Computed values

Compound; Space group; Theory; Remark; Result
zinc-blende CdTe; -; LDA; -; unit cell volume (Z = 4) 264.9 Å³
Ba4As2Se; Fd-3m; PET-OMat-S+D3(BJ) (machine-learned potential); -; "unit cell volume 2527 Å³; number of atoms in the cell 56"
LiY3S3Se2; P-62m, no. 189; GGA-PBE; -; unit cell volume (Z = 1) 314.2 Å³
AgPt2AsO4; Immm; GGA-PBE; -; unit cell volume (Z = 2) 212.6 Å³
Cd5Se4Te; I-4, no. 82; r2SCAN+D3(BJ); -; unit cell volume (20 atoms) 590.6 Å³
SnGe3(SeO3)8; P-1, no. 2; r2SCAN+rVV10; -; "unit cell volume 514.1 Å³; number of formula units Z 1; volume per atom 14.28 Å³"
Y2TaN3O; Immm, no. 71; GGA-PBEsol; -; "unit cell volume (14 atoms) 187.4 Å³; volume per atom 13.38 Å³"
cubic perovskite CsMnF3; -; PBE+U; not the ground state; "unit cell volume (5 atoms) 85.08 Å³; volume per atom 17.02 Å³"
2H-Ag; -; BEEF-vdW; -; "unit cell volume 37.25 Å³; number of atoms in the cell 2"
Zr3Ni3Ge2Si; P-62m, no. 189; MACE-MPA-0 (machine-learned potential); -; "unit cell volume 140.1 Å³; number of atoms in the cell 9"
Na2TlAs; Fm-3m, no. 225; r²SCAN; -; unit cell volume (16 atoms) 378.4 Å³
Cs3AuIBr; Imm2, no. 44; HSE; -; unit cell volume (Z = 2) 646.5 Å³
MgPb3Se2Te2; R3m; r²SCAN; -; "unit cell volume (hexagonal axes, Z = 3) 717.9 Å³; volume per atom 29.91 Å³"
CdHfSiO5; C2/c, no. 15; r²SCAN; -; "unit cell volume 404.0 Å³; number of formula units Z 4; volume per atom 12.62 Å³"
SnI2; Pnma; r2SCAN+rVV10; -; "unit cell volume 477.2 Å³; number of atoms in the cell 12"
SrSnN2; I-42d, no. 122; PBE0; -; unit cell volume (16 atoms) 271.2 Å³
Al; Fm-3m; SCAN; -; "unit cell volume (4 atoms) 64.29 Å³; volume per atom 16.07 Å³"
GaAlNSb; Pmm2, no. 25; GGA-PBEsol; -; "unit cell volume 72.90 Å³; number of atoms in the cell 4; volume per atom 18.22 Å³"
Rh2S3; Pbcn, no. 60; r²SCAN; -; unit cell volume (20 atoms) 315.0 Å³
zinc-blende SiGe; -; GGA-PBEsol; -; "unit cell volume 170.0 Å³; number of formula units Z 4"
alpha-Co2Si; -; revTPSS; -; "unit cell volume (Z = 4) 122.8 Å³; volume per atom 10.23 Å³"
Sn3Si3C8; R3m, no. 160; PET-MAD-S 1.6 (machine-learned potential); -; "unit cell volume (hexagonal axes) 512.1 Å³; number of formula units Z 3"
Cu2MgSiTe4; I-42m, no. 121; r2SCAN+rVV10; -; "unit cell volume 438.2 Å³; number of formula units Z 2"
V3Ir4Al8; Pm-3m; r²SCAN; -; "unit cell volume (Z = 1) 217.3 Å³; volume per atom 14.49 Å³"